Simulation summary

La<sub>6</sub>N<sub>2</sub>Se<sub>3</sub>S (space group C2/m, no. 12) | r2SCAN | mean Bader basin volume V<sub>Bader</sub> of La 22.4 Å³ | mean Bader basin volume V<sub>Bader</sub> of N 18.3 Å³ | mean Bader basin volume V<sub>Bader</sub> of Se 31.8 Å³ | mean Bader basin volume V<sub>Bader</sub> of S 26.6 Å³
Pt<sub>5</sub>Ni<sub>2</sub>V (space group Pbam, no. 55) | r2SCAN | mean Bader basin volume V<sub>Bader</sub> of V 8.8 Å³ | mean Bader basin volume V<sub>Bader</sub> of Ni 10.2 Å³ | mean Bader basin volume V<sub>Bader</sub> of Pt 16.4 Å³
Pt<sub>6</sub>Ni<sub>2</sub>Mn (space group C2/m, no. 12) | r2SCAN | mean Bader basin volume V<sub>Bader</sub> of Mn 9.6 Å³ | mean Bader basin volume V<sub>Bader</sub> of Ni 10.3 Å³ | mean Bader basin volume V<sub>Bader</sub> of Pt 16.4 Å³
KEuGeS4 (space group P21) | r2SCAN+rVV10 | mean Bader basin volume V<sub>Bader</sub> of K 21.6 Å³ | mean Bader basin volume V<sub>Bader</sub> of Eu 18.0 Å³ | mean Bader basin volume V<sub>Bader</sub> of Ge 12.2 Å³ | mean Bader basin volume V<sub>Bader</sub> of S 31.8 Å³
Pu<sub>2</sub>ScTl<sub>3</sub>S<sub>6</sub> (space group C2/m, no. 12) | r2SCAN+rVV10 | mean Bader basin volume V<sub>Bader</sub> of Tl 29.4 Å³ | mean Bader basin volume V<sub>Bader</sub> of Sc 10.5 Å³ | mean Bader basin volume V<sub>Bader</sub> of Pu 20.3 Å³ | mean Bader basin volume V<sub>Bader</sub> of S 27.9 Å³
YRbGeSe<sub>3</sub> (space group P2<sub>1</sub>/m, no. 11) | r2SCAN+rVV10 | mean Bader basin volume V<sub>Bader</sub> of Rb 28.1 Å³ | mean Bader basin volume V<sub>Bader</sub> of Y 15.0 Å³ | mean Bader basin volume V<sub>Bader</sub> of Ge 19.5 Å³ | mean Bader basin volume V<sub>Bader</sub> of Se 37.8 Å³
KScP2S6 (space group Fdd2) | r2SCAN+rVV10 | mean Bader basin volume V<sub>Bader</sub> of K 21.3 Å³ | mean Bader basin volume V<sub>Bader</sub> of Sc 10.2 Å³ | mean Bader basin volume V<sub>Bader</sub> of P 11.2 Å³ | mean Bader basin volume V<sub>Bader</sub> of S 33.9 Å³
RuMgSc<sub>4</sub> (space group P4/mmm, no. 123) | r2SCAN | mean Bader basin volume V<sub>Bader</sub> of Sc 18.1 Å³ | mean Bader basin volume V<sub>Bader</sub> of Mg 28.4 Å³ | mean Bader basin volume V<sub>Bader</sub> of Ru 29.4 Å³
GaFe<sub>6</sub>Ge (space group P4/mmm, no. 123) | r2SCAN | mean Bader basin volume V<sub>Bader</sub> of Fe 11.6 Å³ | mean Bader basin volume V<sub>Bader</sub> of Ga 12.9 Å³ | mean Bader basin volume V<sub>Bader</sub> of Ge 14.5 Å³
C<sub>8</sub>H<sub>6</sub>O<sub>4</sub> (space group P-1, no. 2) | r2SCAN+rVV10 | mean Bader basin volume V<sub>Bader</sub> of C 8.6 Å³ | mean Bader basin volume V<sub>Bader</sub> of H 5.2 Å³ | mean Bader basin volume V<sub>Bader</sub> of O 15.3 Å³
InV<sub>3</sub>C (space group Cmcm, no. 63) | r2SCAN | mean Bader basin volume V<sub>Bader</sub> of V 11.3 Å³ | mean Bader basin volume V<sub>Bader</sub> of In 23.1 Å³ | mean Bader basin volume V<sub>Bader</sub> of C 11.4 Å³
InMg<sub>2</sub>TlCl<sub>6</sub> (space group C2/c, no. 15) | r2SCAN+rVV10 | mean Bader basin volume V<sub>Bader</sub> of Tl 30.7 Å³ | mean Bader basin volume V<sub>Bader</sub> of Mg 6.2 Å³ | mean Bader basin volume V<sub>Bader</sub> of In 28.7 Å³ | mean Bader basin volume V<sub>Bader</sub> of Cl 35.8 Å³
NaH2PO4 (space group P21/c) | r2SCAN | mean Bader basin volume V<sub>Bader</sub> of Na 8.8 Å³ | mean Bader basin volume V<sub>Bader</sub> of H 1.3 Å³ | mean Bader basin volume V<sub>Bader</sub> of P 2.9 Å³ | mean Bader basin volume V<sub>Bader</sub> of O 17.2 Å³
Rb6AuI2Cl3 (space group C2/m) | r2SCAN+rVV10 | mean Bader basin volume V<sub>Bader</sub> of Rb 29.6 Å³ | mean Bader basin volume V<sub>Bader</sub> of Au 53.7 Å³ | mean Bader basin volume V<sub>Bader</sub> of I 60.3 Å³ | mean Bader basin volume V<sub>Bader</sub> of Cl 41.2 Å³
NiCdCl<sub>5</sub> (space group C2/c, no. 15) | r2SCAN+U | mean Bader basin volume V<sub>Bader</sub> of Cd 17.1 Å³ | mean Bader basin volume V<sub>Bader</sub> of Ni 9.6 Å³ | mean Bader basin volume V<sub>Bader</sub> of Cl 27.9 Å³
RhLi<sub>5</sub>O<sub>4</sub> (space group P2/m, no. 10) | r2SCAN | mean Bader basin volume V<sub>Bader</sub> of Li 2.8 Å³ | mean Bader basin volume V<sub>Bader</sub> of Rh 12.4 Å³ | mean Bader basin volume V<sub>Bader</sub> of O 14.3 Å³
ZrCu3Si2 (space group C2/m) | r2SCAN | mean Bader basin volume V<sub>Bader</sub> of Zr 14.5 Å³ | mean Bader basin volume V<sub>Bader</sub> of Cu 12.5 Å³ | mean Bader basin volume V<sub>Bader</sub> of Si 16.0 Å³
TiAs<sub>2</sub> (space group I4/mcm, no. 140) | r2SCAN | mean Bader basin volume V<sub>Bader</sub> of Ti 10.2 Å³ | mean Bader basin volume V<sub>Bader</sub> of As 21.0 Å³
SnBaP<sub>2</sub> (space group C2/c, no. 15) | r2SCAN+rVV10 | mean Bader basin volume V<sub>Bader</sub> of Ba 28.1 Å³ | mean Bader basin volume V<sub>Bader</sub> of Sn 21.7 Å³ | mean Bader basin volume V<sub>Bader</sub> of P 32.9 Å³
K2SeI6 (space group I4/m) | r2SCAN+rVV10 | mean Bader basin volume V<sub>Bader</sub> of K 23.9 Å³ | mean Bader basin volume V<sub>Bader</sub> of Se 18.9 Å³ | mean Bader basin volume V<sub>Bader</sub> of I 46.8 Å³
Ga<sub>3</sub>Ir<sub>4</sub>La<sub>2</sub>Ge (space group P-4m2, no. 115) | r2SCAN | mean Bader basin volume V<sub>Bader</sub> of La 20.5 Å³ | mean Bader basin volume V<sub>Bader</sub> of Ir 23.3 Å³ | mean Bader basin volume V<sub>Bader</sub> of Ga 13.2 Å³ | mean Bader basin volume V<sub>Bader</sub> of Ge 15.5 Å³
ZnAg<sub>2</sub>Pd<sub>2</sub> (space group I4/mmm, no. 139) | r2SCAN | mean Bader basin volume V<sub>Bader</sub> of Pd 16.6 Å³ | mean Bader basin volume V<sub>Bader</sub> of Ag 16.6 Å³ | mean Bader basin volume V<sub>Bader</sub> of Zn 10.8 Å³
GaRuFeCr (space group Imm2, no. 44) | r2SCAN | mean Bader basin volume V<sub>Bader</sub> of Cr 10.8 Å³ | mean Bader basin volume V<sub>Bader</sub> of Fe 11.7 Å³ | mean Bader basin volume V<sub>Bader</sub> of Ru 17.6 Å³ | mean Bader basin volume V<sub>Bader</sub> of Ga 13.3 Å³
SrPdCu2Ga4 (space group R-3m) | r2SCAN | mean Bader basin volume V<sub>Bader</sub> of Sr 20.6 Å³ | mean Bader basin volume V<sub>Bader</sub> of Pd 17.2 Å³ | mean Bader basin volume V<sub>Bader</sub> of Cu 15.4 Å³ | mean Bader basin volume V<sub>Bader</sub> of Ga 18.8 Å³